Calculated properties

| crystal | symmetry | method | result | lab value |
|---|---|---|---|---|
| Ni3Ta7O20 | No. 65 | r²SCAN | shear modulus 95 GPa; Young's modulus 248 GPa | - |
| CaAg2GaF8 | P2/m | r²SCAN | shear modulus 13.5 GPa; Young's modulus 34.9 GPa; Poisson ratio 0.29; density 4.58 g/cm³; hydrostatic bulk modulus 17.7 GPa; universal anisotropy index 9.7 | - |
| La2Pt3ZnSi4 | No. 115 | r²SCAN | shear modulus 64.0 GPa; Young's modulus 167 GPa; Poisson ratio 0.30; density 9.44 g/cm³; hydrostatic bulk modulus 139 GPa; universal anisotropy index 0.28 | - |
| CaI2 | No. 164 | r2SCAN+rVV10 | shear modulus 8.1 GPa; Young's modulus 20.4 GPa; Poisson ratio 0.26; density 4.05 g/cm³; hydrostatic bulk modulus 13.7 GPa; universal anisotropy index 1.2 | density = 3.96 g/cm³ (288 to 298 K) |
| BaCaP4O12 | No. 14 | r²SCAN | shear modulus 25.6 GPa; Young's modulus 63.9 GPa; Poisson ratio 0.25; density 3.20 g/cm³; hydrostatic bulk modulus 41.9 GPa; universal anisotropy index 0.90 | - |
| Zr4BN2 | No. 12 | r²SCAN | shear modulus 113 GPa; Young's modulus 278 GPa | - |
| LaMnAgGe2 | No. 119 | r²SCAN | shear modulus 51.1 GPa; Young's modulus 128 GPa; Poisson ratio 0.25; density 7.27 g/cm³; hydrostatic bulk modulus 85.4 GPa; universal anisotropy index 0.17 | - |
| Co7Pt | No. 225 | r²SCAN | shear modulus 100 GPa; Young's modulus 259 GPa | - |
| Zr3RhIrAuZn3 | No. 174 | r²SCAN | shear modulus 53.9 GPa; Young's modulus 145 GPa; Poisson ratio 0.34; density 10.3 g/cm³; hydrostatic bulk modulus 149 GPa; universal anisotropy index 0.71 | - |
| Mg(H2SO4)2(HSO4)2 | No. 14 | r2SCAN+rVV10 | shear modulus 16.6 GPa; Young's modulus 40.5 GPa; Poisson ratio 0.22; density 2.41 g/cm³; hydrostatic bulk modulus 20.2 GPa; universal anisotropy index 1.7 | - |
| PdV2S5 | No. 12 | r²SCAN | shear modulus 20.1 GPa; Young's modulus 53.7 GPa; Poisson ratio 0.34; density 4.35 g/cm³; hydrostatic bulk modulus 44.7 GPa; universal anisotropy index 26 | - |
| La3Pt4Al7 | No. 12 | r²SCAN | shear modulus 41.1 GPa; Young's modulus 109 GPa; Poisson ratio 0.33; density 8.36 g/cm³; hydrostatic bulk modulus 105 GPa; universal anisotropy index 0.29 | - |
| sulvanite Cu3NbTe4 | No. 215 | r2SCAN+rVV10 | shear modulus 25 GPa; Young's modulus 62 GPa | - |
| RhPtSn | No. 194 | r²SCAN | shear modulus 38.3 GPa; Young's modulus 108 GPa; Poisson ratio 0.41; density 14.1 g/cm³; hydrostatic bulk modulus 200 GPa; universal anisotropy index 1.8 | - |
| Ti5MoAl2 | No. 139 | r²SCAN | shear modulus 63.3 GPa; Young's modulus 163 GPa; Poisson ratio 0.29; density 4.92 g/cm³; hydrostatic bulk modulus 129 GPa; universal anisotropy index 0.21 | - |
| CrB-type ScSi | No. 63 | r²SCAN | shear modulus 76.0 GPa; Young's modulus 184 GPa; Poisson ratio 0.21; density 3.35 g/cm³; hydrostatic bulk modulus 107 GPa; universal anisotropy index 0.55 | density = 3.36 g/cm³ (CrB type) |
| Ni3(BO3)2 | Pnnm | r2SCAN+U | shear modulus 82.8 GPa; Young's modulus 213 GPa; Poisson ratio 0.29; density 4.86 g/cm³; hydrostatic bulk modulus 166 GPa; universal anisotropy index 0.24 | - |
| Ca3LaSb3 | No. 198 | r2SCAN+rVV10 | shear modulus 28.1 GPa; Young's modulus 70 GPa | - |
| SrCaAg2Zn2 | P-3m1 | r²SCAN | shear modulus 16.5 GPa; Young's modulus 44.1 GPa; Poisson ratio 0.34; density 5.43 g/cm³; hydrostatic bulk modulus 42.0 GPa; universal anisotropy index 0.30 | - |
| Hf3N4H | No. 99 | r²SCAN | shear modulus 165 GPa; Young's modulus 402 GPa | - |
| Ho3GaS6 | No. 36 | r²SCAN | shear modulus 34.4 GPa; Young's modulus 89.1 GPa; Poisson ratio 0.29; density 5.59 g/cm³; hydrostatic bulk modulus 71.9 GPa; universal anisotropy index 0.48 | - |
| Rb2Hg7 | No. 164 | r²SCAN | shear modulus 5.4 GPa; Young's modulus 14.6 GPa; Poisson ratio 0.36; density 9.26 g/cm³; hydrostatic bulk modulus 16.9 GPa; universal anisotropy index 0.97 | - |
| PrRh2Si2 | No. 139 | r²SCAN | shear modulus 88.9 GPa; Young's modulus 221 GPa; Poisson ratio 0.24; density 7.79 g/cm³; hydrostatic bulk modulus 142 GPa; universal anisotropy index 0.48 | - |
| SrAuZn2Sn | No. 107 | r²SCAN | shear modulus 24.1 GPa; Young's modulus 64.3 GPa; Poisson ratio 0.33; density 7.83 g/cm³; hydrostatic bulk modulus 64.2 GPa; universal anisotropy index 0.66 | - |
| GdNi4Si | Cmmm | r²SCAN | shear modulus 75.0 GPa; Young's modulus 196 GPa; Poisson ratio 0.30; density 8.66 g/cm³; hydrostatic bulk modulus 165 GPa; universal anisotropy index 0.17 | - |
| La6Au2CO | P21/c | r²SCAN | shear modulus 24.5 GPa; Young's modulus 65.8 GPa; Poisson ratio 0.34; density 7.97 g/cm³; hydrostatic bulk modulus 69.2 GPa; universal anisotropy index 0.13 | - |
| Sc6Mg2N | Fm-3m | r²SCAN | shear modulus 47.2 GPa; Young's modulus 114 GPa; Poisson ratio 0.21; density 2.90 g/cm³; hydrostatic bulk modulus 65.1 GPa; universal anisotropy index 0.78 | - |
| PtGe2 | No. 58 | r²SCAN | shear modulus 61.7 GPa; Young's modulus 159 GPa; Poisson ratio 0.29; density 10.6 g/cm³; hydrostatic bulk modulus 119 GPa; universal anisotropy index 1.0 | - |
| CaSc2ZrO6 | No. 146 | r²SCAN | shear modulus 75.7 GPa; Young's modulus 197 GPa; Poisson ratio 0.30; density 4.21 g/cm³; hydrostatic bulk modulus 159 GPa; universal anisotropy index 0.21 | - |
| TiPd12Au3 | No. 123 | r²SCAN | shear modulus 50.7 GPa; Young's modulus 139 GPa; Poisson ratio 0.37; density 12.9 g/cm³; hydrostatic bulk modulus 179 GPa; universal anisotropy index 1.5 | - |
| MgZn2TeSe2 | No. 119 | r2SCAN+rVV10 | shear modulus 23 GPa; Young's modulus 61 GPa | - |
| Ag5PdF8 | No. 82 | r²SCAN | shear modulus 9.1 GPa; Young's modulus 26.1 GPa; Poisson ratio 0.44; density 7.09 g/cm³; hydrostatic bulk modulus 63.9 GPa; universal anisotropy index 6.9 | - |